Simulation summary

Within DFT-r2SCAN, the (211) face of molybdenum cobalt nitride (Mo3Co2N) in P4_132, #213 (top layer Mo, then 2 Mo) is found to have an outward relaxation of surface Mo atoms relative to the slab center of -0.22 Å. Within DFT-r2SCAN, Sc4CSb2N in P-3m1, #164 is found to have a DOS at EF of 0.51 per eV per atom. Within r²SCAN+rVV10, rubidium lanthanum protactinium sulfide (Rb2La2PaS6) in C2/m, #12 is found to have an electron occupation of the 4p subshell per rubidium atom of 6.0, a barycentre of the filled part of the Rb 4p band referenced to the valence band edge Ev of -12.01 eV, an electron occupation of the 5d subshell per lanthanum atom of 1.7, an electron occupation of the 4f subshell per lanthanum atom of 0.2, a barycentre of the filled part of the La 4f band referenced to the valence band edge Ev of -2.83 eV and an electron occupation of the 6d subshell per protactinium atom of 2.3. AlSiP in R3m, #160 was studied in DFT-r2SCAN (remark: signs depend on the cell's orientation), where its piezoelectric strain coefficient d15 equals 0.9 pC/N, its piezoelectric strain coefficient d22 equals 0.1 pC/N, its piezoelectric strain coefficient d31 equals 0.0 pC/N and its piezoelectric strain coefficient d33 equals 0.2 pC/N.